CuAl2-type Ta2Ni [I4/mcm], spin-orbit: if heavy / the Boltzmann equation for a metal (on r2SCAN's electron-phonon coupling, with PBEsol's spin-orbit correction) / resistivity due to electron-phonon scattering at 300 K 47.33 uOhm cm / ρ_ph(300 K) along the best-conducting direction (r2SCAN, SOC-corrected where applicable) 33.32 uOhm cm / r2SCAN electrical resistivity anisotropy ratio (max/min, including any SOC correction) 1.80 / r2SCAN electron mean free path at 300 K, including any spin-orbit correction 2.8 nm / Drude relaxation time at 300 K (r2SCAN, with any spin-orbit correction) 7.5 fs / electrical resistivity of a square nanowire 8 nm wide at 300 K (r2SCAN, with any SOC correction) 40.3 uOhm cm
tetragonal Fe-Ni compound Fe5Ni4 [I4/mmm, No. 139] / phonons alone in PBEsol, with the spins held in order, at 300 K / resistivity due to electron-phonon scattering at 300 K 3.45 uOhm cm / phonon-limited electron mean free path at 300 K 40.2 nm